Simulation summary

Cu2 P2 Th1 (Pnma, #62) / r2SCAN / net moment: 0.00 μB/formula unit
Hg1 Li2 Th1 (Fm-3m, #225) / r2SCAN / total magnetic moment: 0.00 μB/formula unit
Cs2 Ge1 Sb2 (Ibam, #72) / r2SCAN+rVV10 / magnetic moment per formula unit: 0.00 μB
Nb1 Ni1 Si1 (Pnma, #62) / r2SCAN / total spin moment: 0.00 μB/formula unit
O8 Sc1 Ta1 Th2 (P2, #3) / r2SCAN / net magnetic moment: 0.00 μB/formula unit
LiTlPb2 (P4/mmm) / r2SCAN / magnetic moment: 0.00 μB per formula unit
Ca2La2O5 (Cmcm) / r2SCAN / total spin moment per formula unit: 0.00 μB
Bi3 Cu1 (R-3m, #166) / r2SCAN+rVV10 / total spin moment: 0.00 μB/formula unit